We ran r2SCAN on As2 Cs2 Ga1 K5 (No. 12) (wavelength: 555, thickness: 200) and found that its smallest principal plasma frequency ħω_p is 0.23 eV, its ω_p,mid/ω_p,max (principal values) is 0.98, its spectral width of the transparent region above the lowest plasmon frequency is 0.35 eV, its spectral reflectance at 555 nm is 8 %, its Q_LSP (−ε′/ε″) at 555 nm is 0.00 and its L* is 33.